Computed values

| Compound | Space group | Method | Remark | Result |
|---|---|---|---|---|
| vanadium aluminum carbide MAX phase | No. 194 | r2SCAN+D3(BJ)-ATM | - | conventional cell volume 93.62 Å³; number of formula units Z 2 |
| Ba₂TiSnO₆ | No. 38 | rigid-ion Morse (force field) | doubtful | conventional cell volume (Z = 2) 268.8 Å³; volume per atom 13.44 Å³ |
| Pr7Ni5In6Ge3 | P-6 | PBE | - | conventional cell volume 478.0 Å³; number of formula units Z 1 |
| NaTaWN₄ | No. 62 | r2SCAN | - | conventional cell volume 324.2 Å³; number of atoms in the cell 28; volume per atom 11.58 Å³ |
| Rb₄K₈SbAsBi₂ | No. 44 | MACE-MPA-0+D3(BJ) (machine-learned potential) | - | conventional cell volume 1373 Å³; number of formula units Z 2 |
| Ca₂MoO₅ | No. 5 | HSE06 | - | conventional cell volume 241.7 Å³; number of atoms in the cell 16 |
| MoO₃·H₂O | No. 36 | r2SCAN+D4 | - | conventional cell volume (28 atoms) 289.2 Å³ |
| ScNiGe | No. 62 | r2SCAN | - | conventional cell volume 184.8 Å³; number of atoms in the cell 12 |
| Rh₂CdIn₃ | No. 69 | r2SCAN | - | conventional cell volume (Z = 4) 504.6 Å³ |
| Ca₂MnSbO₆ | No. 12 | r2SCAN | not the ground state | conventional cell volume 236.3 Å³; number of atoms in the cell 20 |
| CTe2 | R-3c | HSE06+D3(BJ) | - | conventional cell volume (hexagonal axes, Z = 24) 2232 Å³ |
| Lu₂H₂ClI₃ | No. 156 | rVV10 | - | conventional cell volume 192.0 Å³; number of formula units Z 1 |
| TaNb2B6 | R-3m | rev-vdW-DF2 | - | conventional cell volume (hexagonal axes, Z = 3) 249.5 Å³ |
| KCuWS₄ | No. 82 | HSEsol | - | conventional cell volume (14 atoms) 343.4 Å³ |
| TaNb₂CN₂ | No. 156 | LAK | - | conventional cell volume (Z = 1) 67.98 Å³; volume per atom 11.33 Å³ |
| V₅Al | No. 65 | r2SCAN+SOC | - | conventional cell volume 162.9 Å³; number of atoms in the cell 12; volume per atom 13.57 Å³ |
| ordered Cd₀.₅Hg₀.₂₅Mg₀.₁₂₅Zn₀.₁₂₅Te | No. 1 | PBEsol | - | conventional cell volume 533.8 Å³; number of atoms in the cell 16 |
| ScNb₃ | No. 194 | BEEF-vdW | - | conventional cell volume (8 atoms) 157.7 Å³ |
| YNbO4 | P2/c | PET-OMat-S (machine-learned potential) | - | conventional cell volume 151.4 Å³; number of formula units Z 2 |
| Mg₂SnGeO₆ | No. 146 | MACE-MPA-0 (machine-learned potential) | - | conventional cell volume (hexagonal axes) 327.1 Å³; number of formula units Z 3 |
| MgZnGe2As4 | Pc | PBEsol | - | conventional cell volume 376.1 Å³; number of atoms in the cell 16 |
| BaLaBiFeO₆ | No. 8 | r2SCAN+U | - | conventional cell volume 286.2 Å³; number of formula units Z 2 |
| BaSrCrNbO₆ | No. 216 | r2SCAN | not the ground state | conventional cell volume 508.0 Å³; number of formula units Z 4; volume per atom 12.70 Å³ |
| C₂Cl₁₆Si₆ | No. 2 | rVV10 | - | conventional cell volume 578.8 Å³; number of atoms in the cell 24; volume per atom 24.12 Å³ |
| SrLaTa₂O₃N₃ | No. 1 | r2SCAN+rVV10 | - | conventional cell volume (Z = 2) 262.0 Å³ |
| ordered Sr₂Ca₃O₁₃P₃ | No. 147 | r2SCAN | - | conventional cell volume 547.7 Å³; number of atoms in the cell 42; volume per atom 13.04 Å³ |
| KScPuCl₆ | No. 163 | r2SCAN+rVV10 | - | conventional cell volume (18 atoms) 535.7 Å³ |
| BaTa₁₂S₁₆ | No. 8 | r2SCAN | - | conventional cell volume (58 atoms) 1083 Å³ |
| δ-tungsten mononitride | No. 187 | LAK | - | conventional cell volume (2 atoms) 20.97 Å³; volume per atom 10.49 Å³ |
| Ca2RuCuZn6 | C2/m | PET-OMat-S (machine-learned potential) | - | conventional cell volume 410.7 Å³; number of atoms in the cell 20; volume per atom 20.53 Å³ |
| Fe₆O | No. 162 | TM | - | conventional cell volume (Z = 1) 78.57 Å³ |
| PdSe | P42/mmc | PET-OMat-S (machine-learned potential) | - | conventional cell volume (4 atoms) 90.41 Å³; volume per atom 22.60 Å³ |